When Ca3Mg4 [I4/mmm] is calculated with WC (remark: doubtful: it includes the strain energy of another functional's geometry), the heat of formation is -0.05 eV per atom.
We ran r2SCAN+rVV10 on monoclinic CsPbHgCl$_{5}$ [C2/c] and found that its heat of formation is -1.41 eV per atom.